First-principles data

- hexagonal intermetallic CaAu2In (space group P6_3/mmc), wavelength: 633, thickness: 10: r²SCAN, from the optical spectrum plasma energy of the free electrons 5.60 eV
- tetragonal ordered YSe0.8S0.2 (space group I4/mmm): r²SCAN, from the optical spectrum plasma energy of the free electrons 5.17 eV